Simulation summary

1. Zr2Se (#194): SevenNet-0 (machine-learned potential) unit cell volume (6 atoms) 131.4 Å³
2. Hg4SiS6 (#9): r2SCAN+rVV10 unit cell volume (44 atoms) 1022 Å³
3. TiTa2S9 (P21/m): r2SCAN+rVV10 unit cell volume (24 atoms) 437.3 Å³
4. PbZnO2 (#99): rev-vdW-DF2 unit cell volume (Z = 1) 65.46 Å³
5. Cu2InGaSe4 (#121): r²SCAN unit cell volume 370.0 Å³, number of formula units Z 2, volume per atom 23.13 Å³
6. Y2CuO4 (#139): MACE-MPA-0 (machine-learned potential) unit cell volume (14 atoms) 178.4 Å³
7. Ta5Ga2As (#69): r2SCAN+rVV10 unit cell volume (Z = 8) 1046 Å³
8. GaAl2Sb3 (#156): MACE-MPA-0+D3(BJ) (machine-learned potential) unit cell volume 173.1 Å³, number of atoms in the cell 6, volume per atom 28.85 Å³
9. CsInOS (#25): MACE-MPA-0 (machine-learned potential) unit cell volume (4 atoms) 112.8 Å³, volume per atom 28.20 Å³
10. VBiO3 (#62): r2SCAN+rVV10 unit cell volume (20 atoms) 236.9 Å³
11. In3AlN4 (P3m1): GFN1-xTB (tight binding) unit cell volume 129.0 Å³, number of atoms in the cell 8, volume per atom 16.13 Å³
12. IrSF (#156): optPBE-vdW unit cell volume 48.68 Å³, number of formula units Z 1
13. Ti2SiN (#160): rSCAN unit cell volume (hexagonal axes) 147.0 Å³, number of atoms in the cell 12
14. alpha-PtO2 (#164): r²SCAN unit cell volume 36.03 Å³, number of formula units Z 1
15. MoP2 (#36): SevenNet-l3i5 (machine-learned potential) unit cell volume 179.0 Å³, number of formula units Z 4
16. HfSSe (Pmn21): rev-vdW-DF2 unit cell volume 287.6 Å³, number of formula units Z 4, volume per atom 23.96 Å³
17. WReO6 (#225): r²SCAN unit cell volume (32 atoms) 428.8 Å³
18. Al5N4As (R-3m): PET-OMAD-S (machine-learned potential) unit cell volume (hexagonal axes, Z = 3) 299.8 Å³
19. Mg2RuPdZn (#44): GGA-PBEsol unit cell volume 166.3 Å³, number of atoms in the cell 10, volume per atom 16.63 Å³
20. RuCo2NiSi8 (R3m): GGA-PBE unit cell volume (hexagonal axes) 485.7 Å³, number of atoms in the cell 36
21. BaLaCuS3 (#11): PET-MAD-S 1.6 (machine-learned potential) unit cell volume (Z = 2) 317.1 Å³
22. trigonal Se (#154): r2SCANh unit cell volume (3 atoms) 89.97 Å³
23. A15 V3Co: r²SCAN unit cell volume 98.32 Å³, number of formula units Z 2
24. NaGeP (#186): GGA-PBEsol unit cell volume (Z = 2) 128.3 Å³